First-principles data

When Sr2MnMoO6 (space group #87) is calculated with r²SCAN+U, the B0 is 155 GPa.

When CuAg (space group #59) is calculated with LDA, the B0 is 154 GPa.

When Nb4RhPt3 (space group #12) is calculated with r²SCAN, the B0 is 247 GPa.

When Zr3Hf2AlC2 (space group #156) is calculated with PBEsol, the B0 is 132 GPa.

We ran r²SCAN+rVV10 on Sr2CaIn2Sb4 (space group #12) and found that its B0 is 37 GPa.

When ZrRuTe (space group F-43m) is calculated with r²SCAN, the B0 is 151 GPa.

We ran r²SCAN on Ti3Ga2 (space group P4/mbm) and found that its B0 is 122 GPa.

When Cu3AuLi16 (space group I4/m) is calculated with MACE-MPA-0 (machine-learned potential), the B0 is 23 GPa.